First-principles data

Formula; Symmetry; Functional; Remark; Formation energy [eV per atom]
Bi2Al3P3S3; #25; AM05; doubtful: it includes the strain energy of another functional's geometry; -0.29